DFT results

When CaMgAu2 in P21/m is calculated with DFT (r2SCAN), the volume of the conventional unit cell is 174.0 Å³ and the number of formula units Z is 2.